[r2SCAN+rVV10] Au2 C1 Mo1 O6 (I-4c2): total spin moment = 0.00 μB per formula unit
[r2SCAN meta-GGA] Ca1 I4 Li1 Na1 (P2/m): magnetic moment = 0.00 μB per formula unit
[r2SCAN meta-GGA] Co1 O3 Pr1 (R-3c) (remark: 4f moments left out): magnetic moment = 0.00 μB per formula unit
[r2SCAN meta-GGA] Ca2 Cd2 P2 Se1 (R-3m): magnetic moment = 0.00 μB per formula unit
[r2SCAN+rVV10] In2 K3 Te4 (Pnnm): total spin moment per formula unit = 0.00 μB
[DFT (PBEsol)] Cd1 In1 Pt4 Si1 (P4/mmm): total magnetic moment = 0.00 μB/formula unit
[DFT (PBE)] Hf3 Mg1 Re1 Rh3 (R3m): net magnetic moment = 0.00 μB/formula unit
[DFT-LDA] Co1 Fe1 Mo1 Pb1 (F-43m) (remark: another spin order may be lower): magnetic moment = 2.74 μB per formula unit